Compound & Symmetry & Theory & Result \\
\hline
cubic ZnCr₂Se₄ & Fd-3m & revTPSS & magnetic moment 6.00 μB per formula unit \\
orthorhombic MgBe₅As₂Se₃ & Imm2 & r²SCAN+rVV10 & total magnetic moment 0.00 μB/formula unit \\
cubic MnNiSn & F-43m & r2SCAN & total magnetic moment 3.73 μB per formula unit \\
monoclinic CoPd₃Cu & C2/m & r2SCAN & magnetic moment 2.80 μB per formula unit \\
orthorhombic Ca₃CCl₂ & Immm & r²SCAN+rVV10 & magnetic moment 0.00 μB/formula unit \\
cubic Cs₂HgMnCl₆ & Fm-3m & r2SCAN & M_tot 0.00 μB per formula unit \\
Ag2CdSnSe2S2 & C2 & r2SCAN & magnetic moment per formula unit 0.00 μB \\
cubic MnPtZn₂ & Fm-3m & PBE & magnetic moment 3.66 μB per formula unit \\